Simulation summary

compound & space group & case & functional & remark & result & experiment \\
\hline
AgAuSe$_{4}$ & P2/c & - & r²SCAN & - & modulus of rigidity (G) 17.9 GPa; modulus of elasticity 46.3 GPa; Poisson's ratio σ 0.29; ρ 7.17 g/cm^3; hydrostatic bulk modulus 34.4 GPa; A$_{U}$ 1.2 & - \\
Bi$_{2}$O$_{2}$S & Pnnm & -0.5% uniaxial strain along [001] & r²SCAN & - & theoretical E$_{g}$ 1.23 eV & - \\
C$_{2}$SV$_{4}$Zn & P-6m2 & neutral v$_\text{Zn}$ center, 32-atom cell, from the pure elements & GGA-PBEsol & - & ΔE$_{f}$ 2.28 eV & - \\
CeHSe & I4$_{1}$md & - & r²SCAN & the magnetic order is undecided & magnetic moment 0.33 Bohr magnetons per atom & - \\
B$_{2}$GeIr$_{5}$Sc$_{2}$ & P4/mbm & - & r²SCAN & - & volume-normalised absorption cross-section of a small spherical particle in water over 400–700 nm 10 μm²/μm³; volume-normalised absorption cross-section of a small spherical particle in water over 700–1350 nm 5.1 μm²/μm³ & - \\
Ti3Fe2Al3 & P-62m & - & r²SCAN & - & logarithmic volume derivative of the magnetic moment 3.04; hydrostatic bulk modulus 111 GPa & - \\
P63mc CdS(10-10) on I41/a SrWO4(101) & - & - & r²SCAN+rVV10 with HSE06 band edges & - & valence-band edge of CdS above that of SrWO$_{4}$ 1.79 eV; conduction-band edge of CdS above that of SrWO$_{4}$ -1.97 eV & - \\
IrPS & P2$_{1}$3 & Cl$_\text{S}$ center & r²SCAN with HSE06 band edges & further charges may be stable & no. of unpaired e⁻ (charge +1) 0.00; no. of unpaired e⁻ (charge 0) 1 & - \\
Mg$_{2}$O$_{6}$RuZn & R3 & at 300 K & r²SCAN & - & frequency ω at which the normalized cumulative κ$_{L}$ of 100 nm grains reaches 50% 72 1/cm; frequency ω at which the normalized cumulative κ$_{L}$ of 100 nm grains reaches 90% 226 1/cm & - \\
Cu$_{2}$Te$_{3}$V$_{2}$ & P6$_{3}$/mmc & - & r²SCAN & - & volume per atom 21.4 Å3/atom & - \\
Ac$_{2}$MgN$_{4}$Si & P2$_{1}$/m & - & r²SCAN+rVV10 & - & magnetic moment 0.00 Bohr magnetons per atom & - \\
YAuTe2 & #8 & - & r²SCAN+rVV10 & - & elastic stiffness constant C$_{46}$ 8.5 GPa & - \\
NbSn & P213 & - & r²SCAN & - & R(450 nm) 49 %; R(550 nm) 46 %; R(633 nm) 49 %; R(650 nm) 50 % & - \\
Al$_{2}$MoNi & Fm-3m & +3% biaxial strain in the (001) plane, other dimensions held & GGA-PBEsol & - & lowest zone-center optical phonon frequency (negative if imaginary) 152.1 1/cm; phonon resistivity ρ$_{ph}$ perpendicular to c at T = 300 K 46.67 uOhm cm; phonon-limited resistivity along the c axis at 300 K 54.19 uOhm cm; electron-phonon coupling parameter 1.238; mean free path of electrons at 300 K 1.719 nm & - \\
Cs$_{2}$La$_{2}$Se$_{6}$Zr & C2/m & - & r²SCAN+rVV10 & - & m$_{e}$* along b 0.54 m_e; m$_{e}$* (15° from [101]) 0.89 m_e; m$_{e}$* (5° from [10−1]) 2.1 m_e & - \\
C$_{2}$KO$_{6}$Sc & R-3 & - & r²SCAN shifted to the HSE06 gap & - & direct-transition absorption onset at α = 1 × 10⁴ cm⁻¹ 6.22 eV; theoretical offset of the absorption onset above the band gap 0.42 eV; direct-transition absorption onset at α = 10 × 10⁴ cm⁻¹ 6.72 eV; α$_{direct}$ at λ = 589 nm 0.00 per μm; ideal solar conversion efficiency of a 0.5 micron thick PV cell without phonon-assisted absorption 0.0 % & - \\
B$_{2}$CrRh$_{5}$Sc$_{2}$ & P4/mbm & - & r²SCAN & - & modulus of rigidity (G) 84.7 GPa; modulus of elasticity 223 GPa; Poisson's ratio σ 0.31; ρ 8.48 g/cm^3; hydrostatic bulk modulus 199 GPa; A$_{U}$ 0.13 & - \\
Mg$_{2}$MoNi$_{9}$ & R3m & - & r²SCAN & - & enthalpy of formation -0.05 eV/atom & - \\
Y2MnAl3 & R-3m & - & r²SCAN & - & occupation n_4d per Y atom 2.2; E$_{F}$-referenced center of mass of the occupied Y 4d partial DOS -1.88 eV; occupation n_3d per Mn atom 5.5; E$_{F}$-referenced center of mass of the occupied Mn 3d partial DOS -2.91 eV; occupation n_3p per Al atom 2.4; E$_{F}$-referenced center of mass of the occupied Al 3p partial DOS -2.78 eV & - \\
Ag$_{9}$O$_{16}$Zr$_{3}$ & P-4 & - & r²SCAN & the magnetic order is undecided & magnetic moment 0.11 Bohr magnetons per atom & - \\
NbO$_{4}$Rh & I4$_{1}$md & - & r²SCAN & - & B$_{0}$ 240 GPa & - \\
mohite (Cu$_{2}$S$_{3}$Sn) & - & (0 1 0) slab, top layer S, then 2 Cu and, on the other side, top layer CuSnS$_{2}$, then CuSnS$_{2}$ & r²SCAN & - & γ$_{avg}$ 0.44 J/m²; average tensile surface stress (τ$_{11}$ + τ$_{22}$)/2 0.5 N/m & - \\
CuAu-ordered CuAlSe2 & P-4m2 & - & LAK & - & theoretical smallest direct gap 1.538 eV & CuAlSe2 (I-42d): band gap 2.6 eV \\
C$_{9}$H$_{4}$BrN$_{3}$S$_{2}$ & P2$_{1}$/c & - & r²SCAN+rVV10 & - & zz component of the Br electric-field-gradient tensor in its principal axis system 76.4 ×10²¹ V/m²; (V$_{xx}$ − V$_{yy}$)/V$_{zz}$ at the Br site 0.13; Br NQCC (absolute value) 570 MHz; max. NQR freq. (Br) 286 MHz & - \\
NbN(100) (Fm-3m)/RbSmSe$_{2}$(10-14) (R-3m) junction & - & - & r²SCAN+rVV10 & - & closest atomic contact across the interface 2.41 Å; interfacial dipole shift 0.0906 eV & - \\
zinc-blende SiGe & F-43m & C on Si's site next to P on Ge's site, an ordered alloy & HSE & C_Si–P_Ge(-1) can rearrange into a lower defect; shallow levels aren't counted & minimum stable charge -1 e & - \\
Cl$_{9}$Nd$_{7}$S$_{6}$ (0 1 0) surface & P2/c & top layer 2 Cl, then 2 Cl and 2 Cl & r²SCAN+rVV10 & 4f levels left out & direction-averaged surface stress (tensile positive) 0.6 N/m & - \\
CaCoRhGe2 & I-4m2 & - & r²SCAN & - & elastic stiffness constant C$_{11}$ 186 GPa; elastic stiffness constant C$_{12}$ 62.0 GPa; elastic stiffness constant C$_{13}$ 61.8 GPa; elastic stiffness constant C$_{33}$ 160 GPa; elastic stiffness constant C$_{44}$ 62.9 GPa; elastic stiffness constant C$_{66}$ 80.2 GPa & - \\
Au$_{4}$Mg$_{3}$Y & P4/mmm & - & r²SCAN & metallic, and in good metals electrons carry most of the heat & bulk-to-shear modulus ratio 2.90; longitudinal speed of sound 3.58 km s⁻¹; transverse speed of sound 1.74 km s⁻¹; average sound velocity 1.96 km s⁻¹; Θ$_{D}$ 218 K; minimum phonon thermal conductivity 0.55 W/(m K) & - \\
CuMgRbS$_{2}$ & Cmme & - & r²SCAN & without LO-TO splitting & highest phonon wavenumber at q = 0 (without LO–TO splitting) 406 1/cm & - \\
Ta(100) (Im-3m)/GeS$_{2}$(001) (P2$_{1}$/c) junction & - & - & r²SCAN+rVV10 & this method failed a lab check: work of separation & work of separation (WoS) 3.73 J/m² & - \\
Sn2TeSe6 & C2/m & - & HSE06 with spin–orbit coupling & - & zero-doping Seebeck coefficient at 300 K in the third most conductive principal direction -177 μV K⁻¹; zero-doping Seebeck coefficient at 600 K in the third most conductive principal direction -108 μV K⁻¹; zero-doping Seebeck coefficient at 900 K in the third most conductive principal direction -84 μV K⁻¹ & - \\